compound, space group, system, theory, remark, result
AlIrBr6, #5, -, HSE, -, calculated smallest valence-to-conduction band separation at the same k-point 3.28 eV; bandgap calculated with spin–orbit coupling (SOC) 3.18 eV; calculated spin-orbit-corrected direct band-gap energy 3.23 eV
Fe21O23, #1, -, r2SCAN+U, -, elastic stiffness constant C45 -1.7 GPa; elastic stiffness constant C46 2.1 GPa; elastic stiffness constant C56 -2.2 GPa
Cs2Tl3OsO6, #12, -, r²SCAN, -, density of states at the Fermi level 0.24 per eV per atom
NdSe2, #14, T = 600 K, r2SCAN+rVV10, -, frequency ω at which the normalized cumulative κL reaches 50% 48 1/cm; frequency ω at which the normalized cumulative κL reaches 90% 119 1/cm
Cd2In2O5, R3m, "(11-20) surface, 7.1 Å film", r²SCAN, -, valence band maximum below the vacuum level 5.92 eV
K2CrPN4, #82, -, r²SCAN, -, average volume per atom 14.2 Å³/atom
La2NBr2F, #72, point defect v_Br, r2SCAN with HSE06 band edges, -, emission bandwidth at room temperature for hole capture by a center of charge 0 0.45 eV
CaCo3Si7, R-3c, -, r²SCAN, -, average volume per atom 13.2 Å³/atom
TiSi2(111) [Fddd]/LaBr3(10-10) [P63/m], -, -, r2SCAN+rVV10, this method failed a lab check: work of separation, separation work 0.21 J m⁻²
CrAs2F, #5, -, r²SCAN, -, nearest-neighbour Cr–F distance 1.93 angstrom; closest As–As contact distance 2.44 angstrom
RuB2, Pmmn, +1% biaxial strain in the (100) plane, HISS, without LO-TO splitting, highest-frequency Γ mode without LO–TO splitting 868 1/cm
CaTaIr2Al, #119, -, r²SCAN, -, reflectivity (450 nm) 48 %; reflectivity (550 nm) 44 %; reflectivity (633 nm) 44 %; reflectivity (650 nm) 43 %